DFT results

tetragonal TiNiPdAu (space group No. 119) / r2SCAN meta-GGA / states at the Fermi level per eV per atom of its element (Ti 3d) 0.72 / states at the Fermi level per eV per atom of its element (Ni 3d) 0.25 / states at the Fermi level per eV per atom of its element (Pd 4d) 0.098 / states at the Fermi level per eV per atom of its element (Au 5d) 0.081
triclinic Cs3Am2Cl8 (space group No. 2) / r2SCAN+rVV10 / states at the Fermi level per eV per atom of its element (Am 6d) 0.018 / states at the Fermi level per eV per atom of its element (Am 5f) 3.40 / states at the Fermi level per eV per atom of its element (Cl 3p) 0.058
monoclinic ScMg3Ag (space group No. 12) / r2SCAN meta-GGA / states at the Fermi level per eV per atom of its element (Sc 3d) 1.60 / states at the Fermi level per eV per atom of its element (Ag 4d) 0.047
monoclinic La2Pd2Zn3 (space group No. 12) / r2SCAN meta-GGA / states at the Fermi level per eV per atom of its element (La 5d) 1.02 / states at the Fermi level per eV per atom of its element (La 4f) 0.10 / states at the Fermi level per eV per atom of its element (Pd 4d) 0.14 / states at the Fermi level per eV per atom of its element (Zn 3d) 0.008
rhombohedral SrMgAu2 (space group No. 166) / r2SCAN meta-GGA / states at the Fermi level per eV per atom of its element (Sr 4d) 0.51 / states at the Fermi level per eV per atom of its element (Au 5d) 0.039
orthorhombic TbPtGe (space group No. 62) / r2SCAN meta-GGA / states at the Fermi level per eV per atom of its element (Tb 5d) 0.48 / states at the Fermi level per eV per atom of its element (Pt 5d) 0.24 / states at the Fermi level per eV per atom of its element (Ge 4s) 0.027 / states at the Fermi level per eV per atom of its element (Ge 4p) 0.38
orthorhombic Sc3As2 (space group No. 62) / r2SCAN meta-GGA / states at the Fermi level per eV per atom of its element (Sc 3d) 0.87 / states at the Fermi level per eV per atom of its element (As 4s) 0.006 / states at the Fermi level per eV per atom of its element (As 4p) 0.054
orthorhombic Pd3SnTe (space group No. 59) / r2SCAN+rVV10 / states at the Fermi level per eV per atom of its element (Pd 4d) 0.25 / states at the Fermi level per eV per atom of its element (Sn 5s) 0.22 / states at the Fermi level per eV per atom of its element (Sn 5p) 0.39 / states at the Fermi level per eV per atom of its element (Te 5s) 0.015 / states at the Fermi level per eV per atom of its element (Te 5p) 0.40
rhombohedral La4Zn2Al (space group No. 166) / r2SCAN meta-GGA / states at the Fermi level per eV per atom of its element (La 5d) 1.02 / states at the Fermi level per eV per atom of its element (La 4f) 0.084 / states at the Fermi level per eV per atom of its element (Zn 3d) 0.014 / states at the Fermi level per eV per atom of its element (Al 3p) 0.17
Sr5In2Bi (space group I4/mcm) / r2SCAN meta-GGA / states at the Fermi level per eV per atom of its element (Sr 4d) 0.34 / states at the Fermi level per eV per atom of its element (In 5s) 0.012 / states at the Fermi level per eV per atom of its element (In 5p) 0.56 / states at the Fermi level per eV per atom of its element (Bi 6s) 0.005 / states at the Fermi level per eV per atom of its element (Bi 6p) 0.085
orthorhombic LaYNiPd (space group No. 38) / r2SCAN meta-GGA / states at the Fermi level per eV per atom of its element (La 5d) 0.76 / states at the Fermi level per eV per atom of its element (La 4f) 0.083 / states at the Fermi level per eV per atom of its element (Y 4d) 0.76 / states at the Fermi level per eV per atom of its element (Ni 3d) 0.31 / states at the Fermi level per eV per atom of its element (Pd 4d) 0.087
trigonal CaAl2Sn2 (space group No. 164) / r2SCAN meta-GGA / states at the Fermi level per eV per atom of its element (Ca 3d) 0.10 / states at the Fermi level per eV per atom of its element (Al 3p) 0.061 / states at the Fermi level per eV per atom of its element (Sn 5s) 0.018 / states at the Fermi level per eV per atom of its element (Sn 5p) 0.13
tetragonal Ba2AgAu4Ge3 (space group No. 115) / r2SCAN meta-GGA / states at the Fermi level per eV per atom of its element (Ba 5d) 0.45 / states at the Fermi level per eV per atom of its element (Ag 4d) 0.042 / states at the Fermi level per eV per atom of its element (Au 5d) 0.13 / states at the Fermi level per eV per atom of its element (Ge 4s) 0.051 / states at the Fermi level per eV per atom of its element (Ge 4p) 0.62
La4P3O4 (space group Amm2) / r2SCAN meta-GGA / states at the Fermi level per eV per atom of its element (La 5d) 0.034 / states at the Fermi level per eV per atom of its element (La 4f) 0.010 / states at the Fermi level per eV per atom of its element (P 3p) 0.17 / states at the Fermi level per eV per atom of its element (O 2p) 0.006
monoclinic Sc4CoPd (space group No. 15) / r2SCAN meta-GGA / states at the Fermi level per eV per atom of its element (Sc 3d) 0.84 / states at the Fermi level per eV per atom of its element (Co 3d) 0.26 / states at the Fermi level per eV per atom of its element (Pd 4d) 0.14
tetragonal BaLaRh2N2 (space group No. 115) / r2SCAN meta-GGA / states at the Fermi level per eV per atom of its element (Ba 5d) 0.18 / states at the Fermi level per eV per atom of its element (La 5d) 0.19 / states at the Fermi level per eV per atom of its element (La 4f) 0.044 / states at the Fermi level per eV per atom of its element (Rh 4d) 0.49 / states at the Fermi level per eV per atom of its element (N 2p) 0.24
tetragonal BaCaF (space group No. 129) / r2SCAN+rVV10 / states at the Fermi level per eV per atom of its element (Ba 5d) 0.52 / states at the Fermi level per eV per atom of its element (Ca 3d) 0.15 / states at the Fermi level per eV per atom of its element (F 2p) 0.006
rhombohedral RuRh2IrGa4 (space group No. 166) / r2SCAN meta-GGA / states at the Fermi level per eV per atom of its element (Ru 4d) 0.37 / states at the Fermi level per eV per atom of its element (Rh 4d) 0.21 / states at the Fermi level per eV per atom of its element (Ir 5d) 0.21 / states at the Fermi level per eV per atom of its element (Ga 4s) 0.027 / states at the Fermi level per eV per atom of its element (Ga 4p) 0.061
monoclinic Mg3ZnGa (space group No. 12) / r2SCAN meta-GGA / states at the Fermi level per eV per atom of its element (Zn 3d) 0.004 / states at the Fermi level per eV per atom of its element (Ga 4s) 0.073 / states at the Fermi level per eV per atom of its element (Ga 4p) 0.47
orthorhombic PuSb2 (space group No. 64) / r2SCAN+rVV10 / states at the Fermi level per eV per atom of its element (Pu 6d) 0.15 / states at the Fermi level per eV per atom of its element (Pu 5f) 0.75 / states at the Fermi level per eV per atom of its element (Sb 5s) 0.019 / states at the Fermi level per eV per atom of its element (Sb 5p) 0.21
orthorhombic Sc7Te (space group No. 63) / r2SCAN meta-GGA / states at the Fermi level per eV per atom of its element (Sc 3d) 0.95 / states at the Fermi level per eV per atom of its element (Te 5s) 0.007 / states at the Fermi level per eV per atom of its element (Te 5p) 0.059
trigonal Rb3Ag2HgCl9 (space group No. 164) / r2SCAN+rVV10 / states at the Fermi level per eV per atom of its element (Ag 4d) 0.51 / states at the Fermi level per eV per atom of its element (Hg 5d) 0.079 / states at the Fermi level per eV per atom of its element (Cl 3p) 0.22
orthorhombic Ba2InGeSe5 (space group No. 36) / r2SCAN+rVV10 / states at the Fermi level per eV per atom of its element (Ba 5d) 0.078 / states at the Fermi level per eV per atom of its element (In 5s) 0.007 / states at the Fermi level per eV per atom of its element (In 5p) 0.012 / states at the Fermi level per eV per atom of its element (Ge 4s) 0.48 / states at the Fermi level per eV per atom of its element (Ge 4p) 0.14 / states at the Fermi level per eV per atom of its element (Se 4p) 0.26
orthorhombic BaIn2SnBi2 (space group No. 26) / r2SCAN+rVV10 / states at the Fermi level per eV per atom of its element (Ba 5d) 0.36 / states at the Fermi level per eV per atom of its element (In 5s) 0.068 / states at the Fermi level per eV per atom of its element (In 5p) 0.34 / states at the Fermi level per eV per atom of its element (Sn 5s) 0.067 / states at the Fermi level per eV per atom of its element (Sn 5p) 0.43 / states at the Fermi level per eV per atom of its element (Bi 6s) 0.043
trigonal YPd3Cu8 (space group No. 156) / r2SCAN meta-GGA / states at the Fermi level per eV per atom of its element (Y 4d) 0.61 / states at the Fermi level per eV per atom of its element (Pd 4d) 0.28 / states at the Fermi level per eV per atom of its element (Cu 3d) 0.11
tetragonal ordered Au3In0.5Ga0.5 (space group No. 123) / r2SCAN meta-GGA / states at the Fermi level per eV per atom of its element (Au 5d) 0.10 / states at the Fermi level per eV per atom of its element (In 5s) 0.11 / states at the Fermi level per eV per atom of its element (In 5p) 0.42 / states at the Fermi level per eV per atom of its element (Ga 4s) 0.17 / states at the Fermi level per eV per atom of its element (Ga 4p) 0.45
tetragonal MgAg9In2 (space group No. 123) / r2SCAN meta-GGA / states at the Fermi level per eV per atom of its element (Ag 4d) 0.038 / states at the Fermi level per eV per atom of its element (In 5s) 0.092 / states at the Fermi level per eV per atom of its element (In 5p) 0.56
orthorhombic CoNi2Zn3 (space group No. 65) / r2SCAN meta-GGA / states at the Fermi level per eV per atom of its element (Co 3d) 0.49 / states at the Fermi level per eV per atom of its element (Ni 3d) 0.36 / states at the Fermi level per eV per atom of its element (Zn 3d) 0.010
tetragonal CaIrAuGa2 (space group No. 129) / r2SCAN meta-GGA / states at the Fermi level per eV per atom of its element (Ca 3d) 0.32 / states at the Fermi level per eV per atom of its element (Ir 5d) 0.50 / states at the Fermi level per eV per atom of its element (Au 5d) 0.12 / states at the Fermi level per eV per atom of its element (Ga 4s) 0.084 / states at the Fermi level per eV per atom of its element (Ga 4p) 0.44
orthorhombic Sr2Pt2In (space group No. 71) / r2SCAN meta-GGA / states at the Fermi level per eV per atom of its element (Sr 4d) 0.35 / states at the Fermi level per eV per atom of its element (Pt 5d) 0.25 / states at the Fermi level per eV per atom of its element (In 5s) 0.050 / states at the Fermi level per eV per atom of its element (In 5p) 0.91
Y5Rh4Si10 (space group P4/mbm) / r2SCAN meta-GGA / states at the Fermi level per eV per atom of its element (Y 4d) 0.51 / states at the Fermi level per eV per atom of its element (Rh 4d) 0.34 / states at the Fermi level per eV per atom of its element (Si 3p) 0.25
orthorhombic YRhZn2 (space group No. 63) / r2SCAN meta-GGA / states at the Fermi level per eV per atom of its element (Y 4d) 0.80 / states at the Fermi level per eV per atom of its element (Rh 4d) 0.46 / states at the Fermi level per eV per atom of its element (Zn 3d) 0.012